FeBe5 (F-43m)
functional: r2SCAN
E_hull: 77 meV per atom
DOS at the Fermi level: 0.33 per eV per atom
unenhanced Sommerfeld coefficient γ: 4.68 mJ/(mol K²)
density: 3.31 g/cc
observed: FeBe5 (phase not stated): density 3.289 g/cm³ (X-ray density)

PrZnGa (P6₃/mmc, #194)
functional: r2SCAN
E_hull: 17 meV per atom
DOS at the Fermi level: 0.38 per eV per atom
unenhanced Sommerfeld coefficient γ: 2.73 mJ/(mol K²)
density: 6.81 g/cc